Simulation summary

Within r2SCAN meta-GGA, V2AuAl (space group I4/mmm) is found to have a per-atom electron population of the occupied V(3d) states of 4.0, a centroid of the occupied V 3d PDOS (E_F = 0) of -1.46 eV, a per-atom electron population of the occupied Au(5d) states of 9.5, a centroid of the occupied Au 5d PDOS (E_F = 0) of -5.73 eV, a per-atom electron population of the occupied Al(3p) states of 2.6 and a centroid of the occupied Al 3p PDOS (E_F = 0) of -3.45 eV.
monoclinic MgIn2Bi2 (space group Cm) was studied in r²SCAN+rVV10, where its per-atom electron population of the occupied In(5s) states equals 1.4, its centroid of the occupied In 5s PDOS (E_F = 0) equals -4.95 eV, its per-atom electron population of the occupied In(5p) states equals 1.7, its per-atom electron population of the occupied Bi(6s) states equals 1.8, its centroid of the occupied Bi 6s PDOS (E_F = 0) equals -11.00 eV and its per-atom electron population of the occupied Bi(6p) states equals 3.7.
CsKTlSb (space group Amm2) was studied in r²SCAN shifted to the HSE06 gap+SOC, where its refractive index at 589 nm for light polarized along a equals 3.42, its refractive index for 589 nm light polarised parallel to the b-axis equals 2.42 and its refractive index for 589 nm light polarised parallel to the c-axis equals 3.16.
tetragonal SrRhGe3 (space group P4/nmm) was studied in r2SCAN meta-GGA, where its ΔE_f equals -0.4 eV per atom.
Within r²SCAN+rVV10, In2SiS3 (space group P-1) is found to have a calculated density of 3.91 g/cm³, an E_hull (compound itself excluded from the hull) of 90 meV per atom and a cohesive energy (E_coh) of 3.79 eV per atom.
Within r²SCAN+U, rhombohedral SrCrTi(PO4)3 (space group R3c) is found to have a bulk modulus B_0 of 135 GPa.
orthorhombic molybdenum diboride (space group Pmmn) was studied in HSE06 hybrid DFT, where its ΔE_f equals -0.4 eV per atom. As measured, MoB2 (phase not stated) has a formation enthalpy of -0.332 eV/atom (298 K).
Within MACE-MPA-0 (machine-learned potential), InCoS2 (space group R-3m) is found to have a ΔE_f of -0.3 eV per atom.
25B2O3-38.5ZnO-33.3SiO2-3.2P2O5 glass (mol%) was studied in r²SCAN with HSE06's shift (remark: a learned potential made the glass), where its calculated optical gap E_opt from Tauc extrapolation equals 5.11 eV and its optical constant n at 633 nm equals 1.584.
Within rVV10, C8H18N4O6 (space group P21/c) (at 0.5 GPa) (remark: doubtful) is found to have an orientationally averaged effective hole mass (harmonic average) of 7.322 m_e.
Within r²SCAN+SOC, holes in the valence band of anti-Ruddlesden-Popper Ba4Sb2O (remark: The undoped crystal's own electrons and holes change the coefficient by 10 μV/K or more up to 10¹⁸ per cm³ at 900 K, and the second set's often at heavier doping and lower temperature too. Those values hang on the gap, and on giving electrons and holes the same relaxation time. r2SCAN usually makes a gap too narrow. HSE06 gives these bands a gap of 0.95 eV) is found to have a maximum PF/τ at 300 K of 4.0 ×10¹⁰ W/(m K² s), a maximum PF/τ at 600 K of 9.0 ×10¹⁰ W/(m K² s) and a maximum PF/τ at 900 K of 16 ×10¹⁰ W/(m K² s).
Cs6Pb3SnTe (space group P63mc) was studied in r²SCAN+rVV10, where its volume equals 51 Å^3/atom.
tetragonal Cd3BeS4 (space group I-42m) was studied in r²SCAN+rVV10, where its volume equals 22 Å^3/atom.
monoclinic RbCoOs2O8 (space group C2/m) was studied in r²SCAN+U, where its magnitude of the Co quadrupole coupling constant equals 95.3 MHz and its maximum cobalt nuclear quadrupole resonance (NQR) frequency equals 20.0 MHz.
A (100) slab of tetragonal ordered Ga0.2Al0.8As (space group I-4m2) (4.0 Å thin film) was studied in r²SCAN+D4, where its calculated bandgap energy equals 2.2 eV.
Within GGA-PBEsol, tetragonal Ba2LuWO6 (space group P4/mmm) (+1% strain applied along the [100] axis) is found to have a volume of 14 Å^3/atom.